With r2SCAN+U, we obtain for Cs2CoAuF6 [I4/mmm] a cell volume (20 atoms) of 348.8 Å³. With r²SCAN, we obtain for Ca7Al4Ge6 [Cmmm] a unit cell volume of 824.2 Å³ and a number of formula units Z of 2. With PBE, we obtain for BiSbS3 [Cc] a unit cell volume of 586.8 Å³ and a number of atoms in the cell of 20. Calculations on IrAl3 [P63/mmc] with r²SCAN yield a volume of the conventional unit cell (8 atoms) of 122.1 Å³. With PET-OMat-S (machine-learned potential), we obtain for Nb5Fe [P4/mmm] a unit cell volume (6 atoms) of 102.5 Å³ and a volume per atom of 17.08 Å³. With HSE06, we obtain for La2LuCl9 [P63] a unit cell volume (24 atoms) of 768.2 Å³. With PBEsol, we obtain for cubic Laves phase ZrCo2 a cell volume V of 314.3 Å³ and a number of formula units Z of 8. Calculations on CaGa2 [P6/mmm] with r²SCAN (remark: doubtful: it relaxed to a cell whose proportions differ from the given one's by over 8%) yield a unit cell volume of 68.44 Å³ and a number of formula units Z of 1. Calculations on gamma-CsPbI3 [Pnma] with r2SCAN+D4 yield a unit cell volume (Z = 4) of 956.6 Å³. With rVV10, we obtain for P2TeSe8 [C2/m] (remark: doubtful: it relaxed to a cell whose proportions differ from the given one's by over 8%) a cell volume V (Z = 2) of 636.9 Å³ and a volume per atom of 28.95 Å³. With SevenNet-0 (machine-learned potential), we obtain for ordered Cd0.5Hg0.5Se0.5Te0.5 [Pmm2] a conventional cell volume of 134.2 Å³ and a number of atoms in the cell of 4. Calculations on Eu6ZnIn [P-6m2] with PET-OMat-S (machine-learned potential) yield a volume of the unit cell (8 atoms) of 269.4 Å³. Calculations on Au2In2PdSb [R3m] with HSE03 yield a cell volume V (hexagonal axes, 18 atoms) of 409.4 Å³ and a volume per atom of 22.75 Å³. Calculations on GaAlO3 [R-3c] with SevenNet-l3i5 (machine-learned potential) yield a conventional cell volume (hexagonal axes) of 285.3 Å³ and a number of atoms in the cell of 30. Calculations on bismuth selenide bromide [Pnma] with r2SCAN+rVV10 yield a unit cell volume (Z = 4) of 357.4 Å³. With BEEF-vdW, we obtain for LaPd2Hg2 [Fmmm] a cell volume of 477.2 Å³ and a number of formula units Z of 4. With PBEsol, we obtain for Bi3TiAl2O9 [P4/mmm] a cell volume V (15 atoms) of 167.4 Å³ and a volume per atom of 11.16 Å³. Calculations on Li2SrPbBi2 [P-3m1] with PBEsol+D3(BJ) yield a conventional cell volume of 153.0 Å³ and a number of atoms in the cell of 6. Calculations on La3Au3AsP2H3 [R3] with PBEsol yield a conventional cell volume (hexagonal axes, Z = 3) of 626.3 Å³ and a volume per atom of 17.40 Å³. Calculations on hafnium(IV) chloride [C2/c] with PET-OMat-S+D3(BJ) (machine-learned potential) yield a volume of the unit cell of 543.8 Å³, a number of atoms in the cell of 20 and a volume per atom of 27.19 Å³. Calculations on AlB2-type ThNi2 with r2SCAN+rVV10 yield a unit cell volume of 53.64 Å³ and a number of atoms in the cell of 3. Calculations on Ta5CuC4 [P63/mmc] with r²SCAN yield a volume of the unit cell (Z = 2) of 243.6 Å³ and a volume per atom of 12.18 Å³. With r²SCAN, we obtain for Ra2PoO4 [I4/mmm] a conventional cell volume of 275.2 Å³ and a number of atoms in the cell of 14. Calculations on ScMn2Al [P4mm] with r²SCAN yield a cell volume V (4 atoms) of 66.60 Å³ and a volume per atom of 16.65 Å³. With r²SCAN, we obtain for TiWNi6 [P-6m2] a unit cell volume (Z = 1) of 92.00 Å³ and a volume per atom of 11.50 Å³. Calculations on La2Y4Sn3N2 [I-4m2] with PBEsol yield a volume of the unit cell of 566.4 Å³ and a number of atoms in the cell of 22. With rev-vdW-DF2, we obtain for h-boron nitride a unit cell volume (Z = 2) of 35.85 Å³ and a volume per atom of 8.964 Å³. With rev-vdW-DF2, we obtain for TaPtSe2Te2 [Pm] a cell volume (Z = 1) of 147.0 Å³ and a volume per atom of 24.50 Å³. Calculations on HfTaCN [P4/mmm] with PET-MAD-S 1.6 (machine-learned potential) yield a unit cell volume of 45.53 Å³, a number of atoms in the cell of 4 and a volume per atom of 11.38 Å³. With r²SCAN, we obtain for rhombohedral double perovskite Ba2LaIrO6 a unit-cell volume (hexagonal axes) of 472.2 Å³ and a number of formula units Z of 3. With r2SCAN+rVV10, we obtain for Sc6Sb5Te [C2/m] a unit cell volume (24 atoms) of 603.1 Å³ and a volume per atom of 25.13 Å³. With r²SCAN, we obtain for NaZrRhSn [F-43m] a cell volume V of 289.1 Å³ and a number of atoms in the cell of 16.